Simulation summary

Formula	Symmetry	System	Functional	Volume [Å³ per atom]
CsRb₂MnO₄	#121	-	PBEsol	21.0
La8Ga2Al	C2/m	-	r²SCAN	31.7
epsilon1-copper germanide	#59	(001)-plane biaxial strain: -1.5%	PET-OMat-S (machine-learned potential)	12.6
BaSrW2O8	I-4	-	r2SCAN+rVV10	15.5
BaCaAgZn	#38	-	r²SCAN	31.9
Sc₄C₃	#220	(110)-plane biaxial strain: -2.4%	PBEsol	12.6
Si₂CGe	#156	(0001)-plane biaxial strain: +2.4%	PET-OMat-S (machine-learned potential)	15.8
PaBN	#63	-	r²SCAN	12.1
LiMgPd4Sn2	R-3m	-	r²SCAN	16.2
Ni₃Cu₃Zn₂B	#189	-	r²SCAN	10.8
GeH₃BCl₅AsSi	#11	at 1 gigapascals	LDA	20.5
KSe₂I₄	#1	-	r2SCAN+rVV10	40.2
Nb₄RuRhAl₆	#164	-	MS1	15.4
CaPd₂Sb₂	#129	-	r²SCAN	22.6
Mo₂₄Se₃₁	#146	-	r²SCAN	22.6
Li₂CaAg₄	#139	-	r²SCAN	19.2
VNb₂Mo₅	#139	-	r2SCAN+SOC	15.8
YCu6Al6	Immm	-	r²SCAN	14.3
ordered In₀.₅Ga₀.₅P	#65	(1,1) superlattice	HSE06	24.2
MgBi2O6	Cmmm	-	MACE-MPA-0 (machine-learned potential)	13.6
In₅NAs₄	#44	-	HSE06	25.3
C₁₀H₁₀N₁₂O₂Zn	#14	-	r2SCAN+rVV10	9.7
Cs3RuO2	P42/mnm	-	r2SCANh	29.6
InGa₃Al₂As₂Sb₄	#1	P1-type order, 36% pairs of dissimilar atoms	r²SCAN	27.7